{"compound": "IrPdSi", "space_group": "P4/nmm, #129", "method": "r2SCAN meta-GGA", "cell volume (6 atoms) [Å³]": 84.93}
{"compound": "AlSe", "space_group": "R-3m, #166", "method": "r2SCAN+D3(BJ)", "cell volume (hexagonal axes, Z = 6) [Å³]": 300.0}
{"compound": "BaAg2O2", "space_group": "I41/amd, #141", "method": "r2SCAN meta-GGA", "cell volume [Å³]": 371.6, "number of formula units Z": 4}
{"compound": "BeZn3S4", "space_group": "P-43m, #215", "method": "r2SCAN meta-GGA", "cell volume [Å³]": 145.5, "number of formula units Z": 1}